## tetragonal Sr₂Pt₃AuGa₄ (#115)
MACE-MPA-0 (machine-learned potential) results
unit-cell volume: 208.1 Å³
number of formula units Z: 1

## rhombohedral Co₂AgCu₂ (#166)
MACE-MPA-0 (machine-learned potential) results
unit-cell volume (hexagonal axes, Z = 3): 194.1 Å³

## tetragonal KInS₂ (#119)
DFT (LDA) results
unit-cell volume (8 atoms): 195.8 Å³

## monoclinic ordered Si₀.₅Ge₀.₅ (#6)
Tersoff (force field) results
unit-cell volume: 170.2 Å³
number of atoms in the cell: 8
volume per atom: 21.28 Å³